First-principles data

- MnNi3Ga3Si2 (space group Cm), (112) surface: learned potential, on a structure that it relaxed and DFT didn't ΔE_C* (MLFF energy and relaxation, not DFT-relaxed) 2.76 eV, ΔE_O* (MLFF energy and relaxation, not DFT-relaxed) -0.39 eV, adsorption energy of C relative to that of O from a machine-learned potential, on a structure relaxed with that potential rather than DFT 3.15 eV